First-principles data

* PbO (space group Pmn21): r2SCAN+rVV10 hole eff. mass (directional harmonic avg.) 1.893 m_e
* Cs2La10Co2I17 (space group C2/m): HSE06 maximum absolute site-projected moment within Co spheres 1.14 μB
* ZrPtPdIn (space group Imm2): GAM density of states N(E) averaged over approximately EF ± 0.4 eV 0.610 states/eV per atom
* TaCoNiAl5 (space group Pmm2): HSE06 formation energy -0.30 eV per atom
* two-layer ReSeS: r2SCAN+rVV10 (remark: this method failed a lab check: work of separation) work of separation 0.316 J m⁻²
* C6H3ClF5N (space group P-1): r2SCAN+rVV10 effective mass of electrons 0.76 m_e
* Rb3Tl3CoF8 (space group R-3m): r2SCAN+U shifted to the HSE06 gap direct optical absorption onset E_onset at 1 μm⁻¹ 3.77 eV, calculated offset of the absorption onset above the band gap 0.08 eV, direct optical absorption onset E_onset at 10 μm⁻¹ 4.79 eV, α_dir(589 nm) 0.00 per μm, theoretical maximum power conversion efficiency of a 0.5 μm thick solar cell from direct absorption 0.3 %
* Sr6YSc(BO3)6 (space group R-3), negative charge carriers (e⁻): r2SCAN with spin–orbit coupling (remark: The electrons are so heavy that they may hop rather than move in bands, which the calculation assumes) Seebeck coefficient at 600 K and a carrier concentration of 1e+18 cm⁻³ -777 μV K⁻¹, Seebeck coefficient at 600 K and a carrier concentration of 1e+19 cm⁻³ -578 μV K⁻¹, Seebeck coefficient at 600 K and a carrier concentration of 1e+20 cm⁻³ -380 μV K⁻¹, Seebeck coefficient at 600 K and a carrier concentration of 1e+21 cm⁻³ -182 μV K⁻¹